First-principles data

Task: estimate the DFT-PBEsol result for hexagonal MgLaCu₂ [P6₃/mmc, hexagonal].
Answer: energy of formation -0.13 eV/atom

Q: What does DFT-r2SCAN give for W6MoCr [Cmmm]?
A: The energy of formation is 0.07 eV/atom.

Task: estimate the WC result for monoclinic InGaAl₂Sb₄ [C2/m, monoclinic] (remark: doubtful: it includes the strain energy of another functional's geometry).
Answer: energy of formation 0.01 eV/atom

Task: estimate the DFT-HSE06 result for tetragonal In₄GeSb₂Te [I4̄2m, tetragonal].
Answer: energy of formation -0.22 eV/atom

Q: What does PET-OMAD-S (machine-learned potential) give for orthorhombic In₅NSb₄ [Cmmm, orthorhombic]?
A: The energy of formation is 0.22 eV/atom.

Task: estimate the r2SCAN+rVV10 result for tetragonal Mn₄CoPtNi₄ [P4/m, tetragonal] (remark: not the ground state; doubtful: it relaxed to a cell whose proportions differ from the given one's by over 8%).
Answer: energy of formation -0.29 eV/atom

Q: What does DFT-r2SCAN give for tetragonal Ba₂YO₃F [P4/nmm, tetragonal]?
A: The energy of formation is -3.47 eV/atom.

Q: What does DFT-r2SCAN give for tetragonal MgHf₂ZrN₄ [I4/mmm, tetragonal]?
A: The energy of formation is -1.83 eV/atom.

Q: What does DFT (LDA) give for tetragonal CdHg₂Zn₂S₅ [I4̄m2, tetragonal] (remark: doubtful: it includes the strain energy of another functional's geometry)?
A: The energy of formation is -0.55 eV/atom.

Q: What does PET-OMat-S (machine-learned potential) give for orthorhombic HfZr₂Ni₄Ge₂Si₂ [Immm, orthorhombic]?
A: The energy of formation is -0.79 eV/atom.

Task: estimate the DFT-r2SCAN result for rhombohedral CaPbLa₂O₆ [R3, rhombohedral].
Answer: energy of formation -2.81 eV/atom

Q: What does PET-OMat-S (machine-learned potential) give for cubic Pt₂B [Fm3̄m, cubic]?
A: The energy of formation is -0.22 eV/atom.

Q: What does DFT-r2SCAN give for Cs2As2OF10 [P21/m]?
A: The energy of formation is -2.56 eV/atom.

Q: What does r2SCAN+rVV10 give for NiAs-type TiAs (spin polarization neglected)?
A: The energy of formation is -1.07 eV/atom.

Q: What does PET-OMat-S (machine-learned potential) give for monoclinic CdZn₂SeTeS [Cm, monoclinic]?
A: The energy of formation is -0.58 eV/atom.

Task: estimate the DFT-r2SCAN result for hexagonal Sc₄AuC₂P [P6̄m2, hexagonal].
Answer: energy of formation -0.87 eV/atom